With DFT-r2SCAN, we obtain for FePtSi2 (Pmc2_1) a unit cell volume (Z = 2) of 106.6 Å³.
Calculations on MgV5O12 (P1) with r2SCAN+U yield a cell volume V (18 atoms) of 190.4 Å³.
With DFT-r2SCAN, we obtain for Mg4AgZn (I422) a unit cell volume of 238.6 Å³, a number of atoms in the cell of 12 and a volume per atom of 19.88 Å³.
With PBEsol+D4, we obtain for Cs3TeO4F (P-43m) a unit cell volume of 226.0 Å³ and a number of atoms in the cell of 9.
Calculations on NiSi5P4 (I-4) with r2SCAN+rVV10 yield a unit cell volume (Z = 2) of 355.2 Å³.
Calculations on CoAgSn2 (P-3m1) with MACE-MPA-0 (machine-learned potential) yield a volume of the conventional unit cell of 80.36 Å³ and a number of atoms in the cell of 4.
Calculations on Ge2Si3C3Sn2 (R3m) with rev-vdW-DF2 yield a unit-cell volume (hexagonal axes) of 501.6 Å³ and a number of formula units Z of 3.
Calculations on ordered Ga0.25Al0.75N (Cc) with PET-MAD-S 1.6 (machine-learned potential) yield a cell volume V of 341.1 Å³ and a number of atoms in the cell of 32.
With DFT-r2SCAN, we obtain for V6SiC4 (P6_3/mmc) a volume of the conventional unit cell of 225.9 Å³, a number of formula units Z of 2 and a volume per atom of 10.27 Å³.
Calculations on AgCuSn (I4mm) with DFT-PBE yield a conventional cell volume of 109.2 Å³ and a number of formula units Z of 2.
Calculations on CaTi2Ir2 (I4/mmm) with DFT-r2SCAN yield a unit cell volume (Z = 2) of 193.8 Å³.
With DFT-r2SCAN, we obtain for AgGaTeSe (Pmm2) a unit-cell volume of 110.9 Å³, a number of formula units Z of 1 and a volume per atom of 27.73 Å³.
Calculations on ordered Ba0.5Ca0.5SnO3 (P4/mmm) with rigid-ion Morse (force field) yield a unit cell volume (10 atoms) of 134.9 Å³.
Calculations on Na7Co2O6 (C2/c) with PBE0 yield a unit-cell volume (60 atoms) of 858.6 Å³.
Calculations on PtSSe (P3m1) with rev-vdW-DF2 yield a unit cell volume of 231.9 Å³, a number of atoms in the cell of 12 and a volume per atom of 19.32 Å³.
With SevenNet-0 (machine-learned potential), we obtain for ordered Mg0.25Cd0.25Zn0.5S (P-42m) a conventional cell volume of 179.0 Å³ and a number of atoms in the cell of 8.
With DFT-r2SCAN, we obtain for Rb2MgZnF6 (P4/mmm) a unit cell volume of 136.2 Å³, a number of formula units Z of 1 and a volume per atom of 13.62 Å³.
With r2SCAN+rVV10, we obtain for Pb2Cd3Cl2F8 (I4/mmm) a volume of the unit cell (Z = 2) of 470.7 Å³ and a volume per atom of 15.69 Å³.
With DFT-r2SCAN, we obtain for W2ReC3 (R32) a cell volume (hexagonal axes) of 184.3 Å³ and a number of atoms in the cell of 18.
Calculations on Cd4SSeTe2 (P3m1) with DFT-PBEsol yield a cell volume of 241.1 Å³, a number of formula units Z of 1 and a volume per atom of 30.14 Å³.
Calculations on RaSiTeSe2 (Pnma) with DFT-r2SCAN yield a volume of the conventional unit cell of 625.4 Å³, a number of atoms in the cell of 20 and a volume per atom of 31.27 Å³.
With r2SCAN+rVV10, we obtain for silver selenide (P4/nmm) a cell volume (Z = 2) of 117.1 Å³ and a volume per atom of 19.51 Å³.
Calculations on Sn2GeSi (P21/m) with PET-OMAD-S (machine-learned potential) yield a unit cell volume (8 atoms) of 221.3 Å³ and a volume per atom of 27.66 Å³.
With r2SCAN+rVV10, we obtain for La2SiF2 (P-3m1) a conventional cell volume (5 atoms) of 110.4 Å³.
Calculations on Zr2CuAl (I4/mmm) with PET-MAD-S 1.6 (machine-learned potential) yield a unit-cell volume of 144.9 Å³ and a number of formula units Z of 2.
Calculations on Sr2AuCu (Amm2) with PET-MAD-S 1.6 (machine-learned potential) yield a cell volume (Z = 2) of 230.1 Å³ and a volume per atom of 28.77 Å³.
With PET-OMAD-S (machine-learned potential), we obtain for RuPt2Ag (P4/mmm) a unit cell volume (Z = 1) of 59.77 Å³ and a volume per atom of 14.94 Å³.
Calculations on Y2Cd3Si2 (C2/m) with DFT-PBEsol yield a unit-cell volume of 289.9 Å³ and a number of formula units Z of 2.
Calculations on Ba2SrSiO (Pnma) with r2SCAN+rVV10 yield a volume of the conventional unit cell (20 atoms) of 576.8 Å³ and a volume per atom of 28.84 Å³.
Calculations on Zn8S3Se5 (R3m) with DFT-PBEsol yield a unit cell volume (hexagonal axes) of 1017 Å³ and a number of formula units Z of 3.
With DFT-r2SCAN, we obtain for Co2IrB (Cmcm) a volume of the unit cell of 164.3 Å³ and a number of atoms in the cell of 16.
With GFN1-xTB (tight binding), we obtain for GeSi7 (Amm2) a unit cell volume of 356.2 Å³ and a number of formula units Z of 2.